triclinic C₁₄H₁₁LiO₄ (No. 2) by r2SCAN+rVV10 => elastic constant (C11) 27.2 GPa, elastic constant (C12) 10.2 GPa, elastic constant (C13) 7.7 GPa, elastic constant (C22) 16.1 GPa, elastic constant (C23) 10.2 GPa, elastic constant (C33) 27.0 GPa
Ag5SbSe4 (Immm) by r²SCAN => elastic constant (C44) 9.0 GPa, elastic constant (C55) 7.2 GPa, elastic constant (C66) 17.4 GPa
CH8N4O4S (P-1) by r2SCAN+rVV10 => elastic constant (C24) -6.8 GPa, elastic constant (C25) -1.4 GPa, elastic constant (C26) -4.4 GPa, elastic constant (C34) -1.7 GPa, elastic constant (C35) -8.1 GPa, elastic constant (C36) 2.0 GPa
orthorhombic KN₃H₈ (No. 20) by r2SCAN+rVV10 and r2SCAN => elastic constant (C11) 22.0 GPa, elastic constant (C12) 11.9 GPa, elastic constant (C13) 11.4 GPa, elastic constant (C22) 35.7 GPa, elastic constant (C23) 10.1 GPa, elastic constant (C33) 33.6 GPa